Formula, Space group, System, Functional, Result
TlIO3, R3m, holes, HSE06+SOC, highest power factor over relaxation time (300 K) 8.5 ×10¹⁰ W/(m K² s); highest power factor over relaxation time (600 K) 31 ×10¹⁰ W/(m K² s); highest power factor over relaxation time (900 K) 49 ×10¹⁰ W/(m K² s)
MgBa₃Sb₂O₉, "P6₃/mmc, No. 194", "nitrogen at the oxygen position, site 6h at 0.52 0.04 0.25, in the growth that favours it most", r2SCAN with HSE06 band edges, formation energy with Fermi level in mid gap 2.77 eV